KF·2H2O (Pmc21), hydrogen vacancy defect, Wyckoff position 2b at (0.5, 0.27, 0.71), most favourable chemical potential limit for the defect; r2SCAN+rVV10 with HSE06 band edges; formation energy E_f of the defect with charge 0 for a Fermi level at the top of the valence band 2.12 eV; formation energy E_f of the defect with charge -1 for a Fermi level at the top of the valence band 5.51 eV